r²SCAN shifted to the HSE06 gap gives Cs3LaSb2O6 (space group P-3m1, trigonal) a n_o(589 nm) of 1.96 and a refractive index n in the crystallographic c direction at λ = 589 nm of 1.88. derived from AMSET without the carriers' screening of phonons (r²SCAN's bands fitted to HSE06's, with spin-orbit coupling), and from the phonons' Boltzmann equation (r²SCAN+rVV10) gives Rb4P2Se9 (space group C2/c, monoclinic) a peak p-type ZT at 600 K with the lattice thermal conductivity scaled from 300 K of 0.071. DFT-r2SCAN gives ScZr5N6 (space group C2/m) a principal EFG component V_zz at the Sc site of -0.30 ×10²¹ V/m², a Sc-site field-gradient asymmetry parameter of 0.29, a Sc NQCC (absolute value) of 1.61 MHz and a highest pure quadrupole resonance frequency of scandium of 0.341 MHz. DFT-PBEsol gives CdHg3Zn3Te7 (space group R3m, rhombohedral) (-1.2% equibiaxial strain in (0001)) an atomic volume of 31.2 A^3/atom. r²SCAN+U gives ZnAlCrO4 (space group Imma, orthorhombic) an effective mass of holes in the b direction of 1.9 m_0, a hole effective mass along [100] of 2.4 m_0 and a hole mass parallel to the c-axis of 45 m_0. DFT-r2SCAN predicts that Sc4GaTe3 (space group P2/c, monoclinic) (remark: metallic, and in good metals electrons carry most of the heat) has a bulk-to-shear modulus ratio of 1.65, a longitudinal sound velocity v_L of 4.68 km s⁻¹, a transverse acoustic velocity of 2.71 km s⁻¹, a Debye velocity of 3.01 km s⁻¹, a Debye temperature of 307 K and a κ_L,min of 0.66 W/(m·K). r²SCAN + SOC gives In2Te2S (space group I41md, tetragonal) a carrier concentration n = p in the undoped material at 900 K of 1.6e+16 per cm³. PET-OMat-S (machine-learned potential) gives Ta2V3Co (space group R-3m) a softest optical mode frequency at q = 0 (negative if unstable) of 130.8 cm-1. DFT-r2SCAN predicts that Ba2CaMg (space group P4mm, tetragonal) has a net spin moment of 0.07 μB/atom. r²SCAN+rVV10 with HSE06 band edges predicts that Im-3m Cr(100) on P63/mmc InSe(0001) (remark: this method failed a lab check: a barrier's change between two metals on one substrate) has a Schottky barrier to the conduction band of 0.627 eV and a Schottky barrier to the valence band of 0.494 eV. DFT-r2SCAN predicts that the (010) face of La2RuC4 (space group Ibam, orthorhombic) has a surface energy of 0.82 J/m². DFT-r2SCAN gives the (201) surface of ThPt2Si2 (space group P4/nmm) a surface energy of 1.62 J/m².